Compound; Space group; Case; Method; Remark; Result; observed
Ba2SmReO6; Fm-3m, cubic; -; r2SCAN; -; "C11 262 GPa; C12 95.7 GPa; C44 50.0 GPa"; -
SrRhCoP2; I-4m2, tetragonal; -; PBEsol; -; frequency of the lowest Γ-point optical mode (negative values denote imaginary frequencies) 108.7 cm-1; -
hexagonal InGaO3; P63/mmc, hexagonal; -; r2SCAN; -; calculated E_g 2.2 eV; InGaO3 (β-Ga2O3 type, C2/m): band gap = 3.3 eV (approximate)
Ra2MnWO6; Fm-3m, cubic; -; r²SCAN+U; -; "average Bader volume per Ra atom 24.2 Å³; average Bader volume per Mn atom 10.0 Å³; average Bader volume per W atom 8.5 Å³; average Bader volume per O atom 13.0 Å³"; -
ScAg3Zn2; P63/mmc, hexagonal; -; r2SCAN; -; "per-atom electron population of the occupied Sc(3d) states 2.0; occupied Sc 3d band centre relative to E_F -1.89 eV; per-atom electron population of the occupied Ag(4d) states 9.8; occupied Ag 4d band centre relative to E_F -5.15 eV; per-atom electron population of the occupied Zn(3d) states 10; occupied Zn 3d band centre relative to E_F -7.55 eV"; -
Hg2IrF8; C2/m; -; r2SCAN; -; hole effective mass at 3° from the c axis 4.4 m0; -
AgZnInSe3; Cm, monoclinic; -; HSE06; -; calculated E_g 0.9 eV; -
Pb4Zr3TiO12; I4mm, tetragonal; neutral missing O atom (V_O), site 8d at 0.24 0 0.82, O-rich; r2SCAN; Another defect let the crystal relax to a form that is 3 meV per atom lower, so the crystal is unstable at 0 K, and these numbers are for the undistorted form; E_f 5.0 eV; -
Sc2AgAl; Fm-3m, cubic; -; r2SCAN; -; "R at λ = 450 nm 44 %; R at λ = 550 nm 47 %; R at λ = 633 nm 49 %; R at λ = 650 nm 50 %"; -
MgCd4S5; R3m, rhombohedral; -2.4% biaxial strain in the (11-20) plane; HSE06; -; frequency of the lowest Γ-point optical mode (negative values denote imaginary frequencies) 30.08 cm-1; -
Rb2Sc2InTe6; C2/m, monoclinic; inner-shell 3d electrons of Rb atoms, reference: rubidium, in space group 229; r2SCAN; -; "binding energy E_B (E_F = 0) 110.18 eV; chemical shift of the core level -1.82 eV; initial-state contribution to the core-level shift -2.31 eV; screening contribution to the core-level shift 0.49 eV"; -
Ni2MnFe3(PO4)6; R3, rhombohedral; -; r²SCAN+U; -; "zz component of the Mn electric-field-gradient tensor in its principal axis system 1.02 ×10²¹ V/m²; (V_xx − V_yy)/V_zz at the Mn site 0.00; magnitude of e²qQ/h at the Mn site 8.14 MHz; highest nuclear quadrupole resonance frequency of manganese 2.44 MHz"; -
TaNbAl6; P4/mmm, tetragonal; -; r2SCAN; -; volume per atom 16 Å3/atom; -
CaCN2; Pnma, orthorhombic; (100)-oriented surface, N-terminated, with Ca beneath, from the bulk band edges; HSE06; -; surface EA 0.4 eV; -
SrO2; C2/c, monoclinic; -; r2SCAN; -; "high-frequency dielectric constant 3.09; ionic dielectric constant 5.27; real part of the refractive index 1.76; optical anisotropy Δn 0.149; sub-gap reflectivity R 0.075; α_e 4.40 Å³ per formula unit"; -
Na3InCr2O6; C2/m; -; r²SCAN+U; -; volume per atom 11 Å3/atom; -
C16H14O4; P-1, triclinic; -; r²SCAN+rVV10 shifted to the HSE06 gap; -; "589 nm refractive index for polarization 27° off the c-axis 1.61; 589 nm refractive index along an indicatrix axis inclined at 37° to a 2.04; principal refractive index at 589 nm (34° from b) 2.18"; -
Ta2TeSe8; I422, tetragonal; -; r²SCAN+rVV10; -; "C11 43.3 GPa; C12 24.9 GPa; C13 4.7 GPa; C33 123 GPa; C44 1.4 GPa; C66 22.3 GPa"; -
K5Ti2F12; P1, triclinic; -; r²SCAN+U; -; "first-neighbor distance r(Ti–F) 1.86 Å; first-neighbor distance r(K–F) 2.56 Å"; -
Rb3AgCd2F9; P-3m1, trigonal; -; r2SCAN; -; local magnetic moment on Ag 0.54 Bohr magnetons; -
Ho3GaO6; Cmc21, orthorhombic; -; r2SCAN; -; "C44 63.9 GPa; C55 56.1 GPa; C66 54.4 GPa"; -
CuTeSeCl; P21/c; at 300 K; r²SCAN+rVV10; -; "median group velocity of heat-carrying phonons along the direction of lowest thermal conductivity 1.0 km/s; τ_median of heat carriers along the axis of smallest κ 28 ps"; -
AuI; P42/ncm, tetragonal; conduction-band electrons; HSE06 with spin–orbit coupling; -; "S at carrier concentration 1e+18 cm⁻³ and T = 300 K -573 uV/K; S at carrier concentration 1e+19 cm⁻³ and T = 300 K -376 uV/K; S at carrier concentration 1e+20 cm⁻³ and T = 300 K -190 uV/K; S at carrier concentration 1e+21 cm⁻³ and T = 300 K -60 uV/K"; -
Ta2AlCo5; C222; +2.4% uniaxial strain along [100]; EAM (force field); without LO-TO splitting; ω_max(Γ) 340 cm-1; -